Computed values

Formula  Space group  System  Method  Remark  Result
strontium tantalum oxynitride  Cc, #9  -  r2SCAN meta-GGA  -  average on-site harmonic force constant for strontium 101 N/m; average on-site harmonic force constant for tantalum 466 N/m; average on-site harmonic force constant for oxygen 180 N/m; average on-site harmonic force constant for nitrogen 278 N/m
CuSe2Cl  P21/c  sheet, 5 layers  r²SCAN+D3(BJ)  -  cleaving energy 0.35 J/m2
ZrAl$_{2}$BaO$_{6}$  R32, #155  -  GW (G₀W₀@r²SCAN)  -  calculated E$_{g}$^dir 4.925 eV
BaPdZn2  R-3m  +3.6% biaxial strain in the (0001) plane, other dimensions held  HSE06 hybrid DFT  -  near-Fermi-level density of states (DOS, window half-width ≈ 0.2 eV) 0.482 states/eV per atom; average electron speed at the Fermi level 6.223 10⁵ m/s; E$_{strained}$ − E$_{unstrained}$ 26.45 meV atom⁻¹; average in-plane stress (σ$_{xx}$ + σ$_{yy}$)/2 (tensile > 0) 4.429 GPa
Cs$_{2}$SeF$_{4}$Cl$_{2}$  I4/m, #87  $\mathrm{S_{Cl}}$ center, 1-in-8 replacement  GGA-PBEsol  -  calculated largest energy gap near the Fermi level 2.289 eV; calculated E$_{gap}$ (HOMO-LUMO) 0.429 eV
Li2O2  P-62m  holes  r²SCAN + SOC  -  S at carrier concentration 1e+18 cm⁻³ and T = 300 K 666 μV/K; S at carrier concentration 1e+19 cm⁻³ and T = 300 K 468 μV/K; S at carrier concentration 1e+20 cm⁻³ and T = 300 K 276 μV/K; S at carrier concentration 1e+21 cm⁻³ and T = 300 K 110 μV/K
AlCoY$_{4}$  F$\bar{4}$3m, #216  -  r2SCAN meta-GGA  -  cobalt site moment -0.59 μ_B
CdBa$_{3}$Sb$_{2}$O$_{9}$  P$\bar{3}$m1, #164  -  r²SCAN shifted to the HSE06 gap  -  refractive index extrapolated to infinite wavelength 2.03; high-frequency dielectric constant 4.11; refractive index at 589 nm 2.13; long-wavelength Δn 0.017; birefringence Δn at 589 nm 0.003; E$_{onset}$ (direct absorption, α = 1/μm) 2.58 eV
AlZr$_{2}$Se  Cmcm, #63  -  r2SCAN meta-GGA  -  plasma frequency 3.35 eV; rms electron group velocity at E$_{F}$ 4.52 ×10⁵ m/s; λ × ρ$_{0}$ 21.7 ×10⁻¹⁶ Ω m²; minimum plasma energy ħω_p 1.26 eV; maximum plasma energy ħω_p 4.14 eV; resistivity–mean free path product along the best axis 14.3 ×10⁻¹⁶ Ω m²
Sc$_{2}$Pd$_{2}$Se$_{3}$  R$\bar{3}$m, #166  -  HSE06 hybrid DFT  -  calculated E$_{gap}$ 1.04 eV
Au$_{5}$Bi$_{2}$F$_{21}$  P$\bar{1}$, #2  -  r2SCAN meta-GGA  -  electron occupation of the 2p subshell per fluorine atom 5.6; occupied F 2p band center relative to the valence band maximum -2.89 eV
MgSn4  P21/c  -  r2SCAN meta-GGA  -  nearest-neighbour Sn–Sn distance 2.90 Å; Mg–Sn nearest-neighbor distance 2.93 Å
Ag$_{4}$SbTe  P4/mmm, #123  121Sb Mössbauer spectrum  r2SCAN meta-GGA  -  Sb Mössbauer isomer shift with respect to InSb 0.32 mm/s; electric quadrupole interaction parameter eQV_zz for antimony 3.45 mm/s; V$_{zz}$ at the Sb nucleus -7.88 ×10²¹ V/m²; asymmetry parameter of the electric field gradient at Sb 0.00
TaTi$_{3}$N$_{2}$  Imm2, #44  -  HSE06 hybrid DFT  doubtful: it includes the strain energy of another functional's geometry  ΔE$_{f}$ -1.27 eV atom⁻¹
Ti$_{3}$Hf$_{3}$Ge$_{2}$Si  P$\bar{6}$2m, #189  -  r2SCAN meta-GGA  -  DOS at E$_{F}$ with SOC 0.47 per eV per atom
Sb6Se4S2Te3  P-1  -  r²SCAN-L  doubtful: it includes the strain energy of another functional's geometry  ΔE$_{f}$ -0.16 eV atom⁻¹